Calculated properties

Compound & Symmetry & Functional & Result \\
\hline
Al$_2$ThSi$_2$ & P-3m1, No. 164 & DFT-r2SCAN & volume of the unit cell (5 atoms) 104.9 Å³ \\
GaMoHf & P4/nmm, No. 129 & PET-OMat-S (machine-learned potential) & volume of the conventional unit cell (Z = 2) 105.6 Å³ \\
SnPt$_2$SrSi & P4/nmm, No. 129 & PET-MAD-S 1.6 (machine-learned potential) & unit cell volume 204.7 Å³; number of formula units Z 2; volume per atom 20.47 Å³ \\
ilmenite-type cadmium metastannate & - & DFT (LDA) & cell volume V (hexagonal axes) 374.4 Å³; number of formula units Z 6; volume per atom 12.48 Å³ \\
BaNbS3 & Pm-3m & PET-MAD-S 1.6 (machine-learned potential) & unit cell volume 116.4 Å³; number of formula units Z 1 \\
CoPdPt$_2$Si$_4$ & Pm, No. 6 & PET-OMat-S (machine-learned potential) & conventional cell volume (8 atoms) 114.6 Å³ \\
GaIn$_3$SbAs$_3$ & Amm2, No. 38 & PET-OMat-S (machine-learned potential) & unit-cell volume (16 atoms) 475.8 Å³ \\
bismuth selenobromide & P2$_1$/m, No. 11 & rVV10 & unit cell volume (6 atoms) 194.5 Å³; volume per atom 32.41 Å³ \\